Calculated properties

r²SCAN gives TiZn₂ Laves phase a net magnetic moment of 0.5 μB/atom.

r²SCAN gives La2Ni16In in R3m a states at the Fermi level per eV per atom of its element (La 5d) of 0.30, a states at the Fermi level per eV per atom of its element (La 4f) of 0.046, a states at the Fermi level per eV per atom of its element (Ni 3d) of 1.03, a states at the Fermi level per eV per atom of its element (In 5s) of 0.11 and a states at the Fermi level per eV per atom of its element (In 5p) of 0.22.

HISS+SOC gives barium oxide (BaO) in P6₃/mmc, No. 194 a calculated smallest direct gap of 4.083 eV. In experiments on BaO (NaCl type, Fm-3m), the smallest direct gap is 3.98 eV (single crystal, 2 K, direct gap at X point).

MACE-MPA-0 (machine-learned potential) gives Cs2NaTa3O9 in P-3m1 a bulk modulus of 174 GPa.

r²SCAN+rVV10 gives Li₂(NH₃)₈Te₂ in P1̄, No. 2 a bulk modulus of 13 GPa.

r²SCAN gives TiTaSi₂P₂ in P4mm, No. 99 a states at Fermi level with spin-orbit coupling of 0.25 per eV per atom and a cohesive energy with spin-orbit coupling of 5.40 eV/atom.

r²SCAN predicts that La₂Pd₄SnP₃ in P4̄m2, No. 115 has a mean interband ε2 from 800 to 2500 nm of 28.

r²SCAN gives β1-NiZn in P4/mmm, No. 123 a quadrupole coupling size (Zn) of 1.07 MHz and a highest NQR line (Zn) of 0.320 MHz.

r²SCAN + spin-orbit coupling gives electrons as charge carriers in terbium bismuthide (TbBi) in Fm3̄m, No. 225 (remark: The undoped crystal's own electrons and holes change the coefficient by 10 μV/K or more up to 10²¹ per cm³ at 300 K, up to 10²¹ at 600 K and up to 10²¹ at 900 K, and the second set's often at heavier doping and lower temperature too. Those values hang on the overlap, and on giving electrons and holes the same relaxation time. r2SCAN can close a real gap. In the DFT code and without spin-orbit coupling, HSE06 gives these bands no gap) a Seebeck coefficient at 600 K (doping 1e+18 per cm³) of -13 μV/K, a Seebeck coefficient at 600 K (doping 1e+19 per cm³) of -13 μV/K, a Seebeck coefficient at 600 K (doping 1e+20 per cm³) of -13 μV/K and a Seebeck coefficient at 600 K (doping 1e+21 per cm³) of -17 μV/K.

r²SCAN predicts that SrPdCuSi₂ in I4̄m2, No. 119 has a mean Bader charge (Sr) of 1.37 e, a mean Bader charge (Pd) of -0.84 e, a mean Bader charge (Cu) of -0.18 e and a mean Bader charge (Si) of -0.17 e.

r²SCAN gives RhZn₅ in Cmmm, No. 65 an interband ε2 (0.5 eV) of 38, an interband ε2 (0.75 eV) of 51, an interband ε2 (1 eV) of 33, an interband ε2 (1.25 eV) of 19, an interband ε2 (1.5 eV) of 14 and an interband ε2 (2 eV) of 14.

PET-OMat-S (machine-learned potential) gives VMg₃Se₄ in P4̄3m, No. 215 a longitudinal speed of sound in a polycrystal of 3.128 km/s, a transverse speed of sound in a polycrystal of 1.639 km/s and an elastic Debye temperature of 177.5 K.